When tetragonal InMo4O6 (P4/mbm) is calculated with r2SCAN+U, the ΔEf is -1.47 eV/atom. When orthorhombic CsMnS3Th (Cmcm) is calculated with r2SCAN+rVV10, the magnitude of the spin contribution to the manganese magnetic moment in the presence of SOC is 3.70 Bohr magnetons and the net spin moment with SOC is 4.00 μB per formula unit. We ran r2SCAN+rVV10 on monoclinic CsCuTe (C2/m) and found that its ΔEf is -0.74 eV/atom. We ran r²SCAN on tetragonal Ag2Cu2O3 (I41/amd) (300 K) and found that its lattice contribution to the thermal conductivity parallel to a is 5.9 W/m·K, its lattice contribution to the b-axis thermal conductivity is 5.9 W/m·K and its phonon thermal conductivity parallel to c is 4.6 W/m·K. When Cu3SbSe3 (Pnma) is calculated with HSE06+D3 (remark: with a line 79% as strong at 170 cm⁻¹), the position of the strongest Raman peak (HSE06) is 231 1/cm. When triclinic C4N3Na (P-1) is calculated with r²SCAN, the elastic constant C44 is 7.6 GPa, the elastic constant C55 is 3.2 GPa, the elastic constant C66 is 7.6 GPa, the elastic constant C14 is -0.3 GPa, the elastic constant C15 is -1.2 GPa and the elastic constant C16 is 4.0 GPa. When a (010)-oriented surface of triclinic In2(C2O4)(SeO3)2·4H2O (P-1) (H termination above O, from the bulk band edges) is calculated with HSE06, the surface ionization energy is 7.47 eV. When cubic AgCuRhSi (F-43m) is calculated with HSE06, the elastic stiffness coefficient c44 is 48.30 GPa and the Poisson's ratio νH in the Hill approximation is 0.431. When La8RuRh3 (C222) is calculated with r²SCAN, the electric field gradient Vzz at Ru is 1.37 ×10²¹ V/m², the (Vxx − Vyy)/Vzz at the Ru site is 0.00, the Ru quadrupolar coupling magnitude is 15.2 MHz and the highest nuclear quadrupole resonance frequency of ruthenium is 4.57 MHz. When tetragonal Al4Ba2Ga3Ge (P-4m2) is calculated with r²SCAN, the electronic density of states at the Fermi level N(EF) is 0.22 per eV per atom. When NaTlBe2F6 (C2/c) is calculated with r²SCAN, the average net Bader charge per Na atom is 0.91 e, the average net Bader charge per Tl atom is 0.90 e, the average net Bader charge per Be atom is 1.79 e and the average net Bader charge per F atom is -0.90 e. We ran HSE06 on triclinic C12H18Dy2N2NiO20 (P-1) (remark: 4f moments left out) and found that its maximum absolute site-projected moment within Ni spheres is 1.70 Bohr magnetons. When tetragonal RuSi2V5 (P-4m2) is calculated with r²SCAN, the phonon energy at which the cumulative resistivity at 77 K reaches 50% of its total is 27 meV. When the VN (001)/Mo (110) interface is calculated with r2SCAN+rVV10, the work of separation is 3.04 J m⁻², the min(W_sep, 2γ_metal) is 3.04 J m⁻², the contact angle is 96 deg and the equilibrium interfacial distance d0 is 1.96 Å. When Ru-99 Moessbauer spectrometry of orthorhombic F3ORu (P212121) is calculated with r²SCAN, the Ru isomer shift relative to Ru metal is 0.02 mm/s, the quadrupolar coupling constant at the Ru nucleus is -0.75 mm/s, the electric field gradient Vzz at Ru is -9.63 ×10²¹ V/m² and the (Vxx − Vyy)/Vzz at the Ru site is 0.79. We ran r²SCAN on AlP (001) contacted by Mg and found that its interface energy E_int is 0.17 J m⁻². When monoclinic F6LiV (C2/m) (+2.4% uniaxial deformation along [001], cell otherwise fixed) is calculated with r2SCAN+D3(BJ), the energy difference ΔE with respect to the unstrained lattice is 0.828 meV per atom and the σ_uniaxial (tensile > 0) is 0.880 GPa. We ran PBEsol on CaCu4As2 (R-3m) (remark: without LO-TO splitting) and found that its highest Γ-point phonon frequency is 220 1/cm. When monoclinic HO2Rh (P21/m) (treated as non-magnetic) is calculated with r2SCAN+rVV10, the ΔEf is -1.00 eV/atom. We ran r2SCAN with HSE06 band edges on a native vanadium interstitial in scheelite-type LuO4V and found that its PL FWHM (300 K, hole capture, initial charge +2) is 0.51 eV. When SbAs (R3m) is calculated with r2SCAN+rVV10, the electron occupation of the 5s subshell per antimony atom is 1.8, the DOS-weighted average of E − EF over occupied Sb 5s states is -9.35 eV, the electron occupation of the 5p subshell per antimony atom is 2.9, the DOS-weighted average of E − EF over occupied Sb 5p states is -3.87 eV, the electron occupation of the 4s subshell per arsenic atom is 1.8 and the DOS-weighted average of E − EF over occupied As 4s states is -11.18 eV. When tetragonal LuO8Si2Ta (I-4m2) is calculated with HSE06, the calculated band-gap energy is 5.18 eV. We ran r²SCAN on cubic O6RuSr2Ta (Fm-3m) and found that its volume is 12.6 Å^3/atom. We ran PET-MAD-S 1.6 (machine-learned potential) on orthorhombic AgKO2 (Pmmm) (biaxially strained by -3% in the (001) plane) and found that its volume is 14.9 Å^3/atom.